First-principles data

crystal; space group; theory; result
Ti3PtSi4; Pm, #6; DFT (PBE); "unit cell volume 120.4 Å³; number of atoms in the cell 8; volume per atom 15.05 Å³"
NaBiTi2O6; R3, #146; DFT (r2SCAN); "unit cell volume (hexagonal axes, Z = 3) 352.5 Å³; volume per atom 11.75 Å³"